CuInW2S8 in C2/c by r2SCAN meta-GGA (remark: doubtful) => hole eff. mass (directional harmonic avg.) 0.395 mₑ
CaPt4Ga6 in P-6m2, Al substituting for Ga (5-fold site), 1 in 18 by r2SCAN meta-GGA => N(E) within ~0.4 eV of E$_F$ 0.351 states/eV per atom
YCu2O4 in C2/c by r2SCAN+U => net spin moment 0.00 μ_B/atom
TbErAg$_2$Se$_4$ in Cmm2, vacancy on the terbium sublattice, in the growth limit that most favours this defect by r2SCAN with HSE06 band edges (remark: further charges may be stable) => formation energy (charge +2, Fermi level at VBM) 2.69 eV, formation energy (charge +1, Fermi level at VBM) 2.22 eV, formation energy (charge -1, Fermi level at VBM) 2.53 eV, formation energy (charge -2, Fermi level at VBM) 2.55 eV, formation energy (charge -3, Fermi level at VBM) 2.80 eV
tricopper silicide in P6$_3$/mmc by r2SCAN meta-GGA => G-modulus 64 GPa, Young modulus 169 GPa
Al$_2$SnO$_4$ in Ama2 by r2SCAN meta-GGA (remark: signs depend on the cell's orientation) => Pockels tensor component r$_{51}$ (electronic part) 0.31 pm/V, Pockels tensor component r$_{13}$ (electronic part) 0.31 pm/V, Pockels tensor component r$_{23}$ (electronic part) 0.22 pm/V, Pockels tensor component r$_{42}$ (electronic part) 0.19 pm/V, Pockels tensor component r$_{33}$ (electronic part) 0.85 pm/V
monoclinic lanthanum tantalate in P2$_1$/c, native tantalum interstitial, in the growth limit that most favours this defect by r2SCAN with HSE06 band edges (remark: further charges may be stable) => defect formation energy at mid-gap -3.39 eV
MgZnBiSbN$_4$ in Pc, (001)-plane biaxial strain: -1% by DSH => theoretical direct band gap 2.311 eV, optical transition energy (median) 5.623 eV
KFe$_2$Se$_3$ in Cmcm by r2SCAN and HSE06 => highest LO frequency of the IR-active modes 314 cm^-1
CaMoON$_2$ in P1 by r2SCAN shifted to the HSE06 gap => theoretical energy difference ΔE (absorption onset minus band gap) 0.19 eV, direct optical absorption onset E$_{onset}$ at 10 μm⁻¹ 2.53 eV, direct-transition absorption coefficient α(589 nm) 1.2 per μm, photovoltaic efficiency limit of a 0.5 μm film from direct optical transitions 19.7 %
Eu$_3$Ni$_4$Ga$_4$ in I$\bar{4}$3m by r2SCAN meta-GGA => unscreened Drude plasma energy 1.93 eV, lowest bulk plasmon energy 13.22 eV, α$_s$ (opaque sample) 43 %, visible light transmittance of a 10 nm film 30 %, average interband contribution to Im(ε) in the 800–2500 nm range 42
bismuth scandate in C2/c, neutral vacancy on the oxygen sublattice, 8f position, fractional coordinates 0.15, 0.03, 0.83, oxygen-rich environment by r2SCAN meta-GGA => E$_f$ (unrelaxed) 5.07 eV, Δμ$_{tot}$ 0.0 μB
Rb$_2$BaBi$_2$O$_7$ in I4/mmm by r2SCAN meta-GGA => small-sphere absorption in water over the 400–700 nm range 5.4 μm²/μm³, small-sphere absorption in water over the 700–1350 nm range 4.8 μm²/μm³
Ba2SnOF6 in Cc, holes by r2SCAN with spin–orbit coupling (remark: The holes are so heavy that they may hop rather than move in bands, which the calculation assumes) => absolute Seebeck coefficient S(T = 600 K) at doping level N = 1e+18 cm⁻³ 760 μV/K, absolute Seebeck coefficient S(T = 600 K) at doping level N = 1e+19 cm⁻³ 561 μV/K, absolute Seebeck coefficient S(T = 600 K) at doping level N = 1e+20 cm⁻³ 362 μV/K, absolute Seebeck coefficient S(T = 600 K) at doping level N = 1e+21 cm⁻³ 158 μV/K
K$_2$CdI$_2$Br$_2$ in Ama2 by r2SCAN+rVV10 => nearest-neighbour Cd–Br distance 2.62 Å, nearest-neighbour Cd–I distance 2.79 Å, nearest-neighbour K–Br distance 3.21 Å
SrPt$_3$Zn$_2$ in P6/mmm by r2SCAN meta-GGA => mean atomic volume 18.1 Å^3/atom
Sr2CuGeSi2 in Fmmm by r2SCAN meta-GGA => real part of the dielectric constant at a wavelength of 633 nm 12, imaginary relative permittivity (2nk) at 633 nm 13
LiSc$_2$Cl$_6$ in R3 by r2SCAN meta-GGA => energy above hull (E$_{hull}$) 0.0 meV atom⁻¹, E$_{coh}$ per atom 4.22 eV per atom, density 2.47 g/cm³
bilayer with HfS$_2$ on top of PbI$_2$ by r2SCAN+rVV10 with HSE06 band edges => conduction band lineup (HfS$_2$ measured from PbI$_2$) -0.618 eV
Y2ZrInN in P4/mmm by r2SCAN meta-GGA => relative change in magnetic moment per unit volumetric strain, (dM/M)/(dV/V) 2.46, bulk modulus B 99.7 GPa
Au$_2$Pd$_2$SnSb in I4mm by SevenNet-l3i5 (machine-learned potential) => min. optical phonon freq. at Γ (imag. as negative) 44.58 cm^-1
SrMg2In3 in P63/mmc by r2SCAN meta-GGA => avg. Bader charge (Sr) 1.28 e, avg. Bader charge (Mg) 1.28 e, avg. Bader charge (In) -1.28 e
BaAg$_2$RuBr$_8$ in P$\bar{1}$ by r2SCAN+rVV10 => effective mass of holes at an angle of 6° to [111] 2.0 mₑ, effective mass of holes at an angle of 6° to [1$\bar{1}$0] 2.3 mₑ, effective mass of holes at an angle of 5° to [11$\bar{1}$] 7.3 mₑ
LaZrC$_2$ in R$\bar{3}$m by r2SCAN meta-GGA => mean atomic volume 16.3 Å^3/atom
Nb3Ir2Pd in P4/mmm by r2SCAN meta-GGA => DOS at the Fermi level 0.79 per eV per atom
Co5Ga in C2/m by r2SCAN meta-GGA => single-crystal elastic constant C11 328 GPa, single-crystal elastic constant C12 139 GPa, single-crystal elastic constant C13 96.7 GPa, single-crystal elastic constant C22 328 GPa, single-crystal elastic constant C23 96.9 GPa, single-crystal elastic constant C33 373 GPa
Ca$_2$AlVO$_6$ in C2/m by r2SCAN meta-GGA => band-gap shift per unit pressure 9.9 meV/GPa, theoretical hydrostatic deformation potential of the gap (dE_g/dlnV) -1.95 eV, theoretical a$_V$ (lowest direct gap) -1.96 eV, bulk modulus B 198 GPa
orthorhombic zirconium(IV) nitride, vanadium-for-zirconium substitution, 4c site (0.07, 0.25, 0.12) by r2SCAN with HSE06 band edges => E(+1/0) - E$_{VBM}$ 1.42 eV, E$_{CBM}$ - E(+1/0) 0.57 eV, E(0/-1) - E$_{VBM}$ 1.67 eV
Cs$_2$Li$_2$NpTe$_4$ in C2/m by r2SCAN+rVV10 => nearest-neighbour Li–Te distance 2.75 Å, nearest-neighbour Np–Te distance 3.05 Å, nearest-neighbour Cs–Te distance 3.84 Å
Co$_4$AgAl$_5$ in P4/mmm by r2SCAN meta-GGA => net spin moment 0.09 μ_B/atom
I4/mmm TiAl3(112) on P-1 HfZrO4(001) [baddeleyite (001)] by r2SCAN+rVV10 => minimum interfacial distance 1.98 Å, interfacial dipole 0.21 eV
CaCu$_3$(P$_2$O$_7$)$_2$ in P2$_1$/c by r2SCAN+U => main component V$_{zz}$ of the EFG tensor at Ca -4.39 ×10²¹ V/m², Ca-site field-gradient asymmetry parameter 0.51, Ca NQCC (absolute value) 4.33 MHz, highest Ca NQR frequency 0.903 MHz